First-principles data

1. orthorhombic Cu8GaNb4O32Sr8Y3 in Imm2, orthorhombic: r²SCAN total magnetic moment per formula unit 0.00 μB
2. rhombohedral F6MgRh in R-3, rhombohedral: r²SCAN total magnetic moment per formula unit 1.00 μB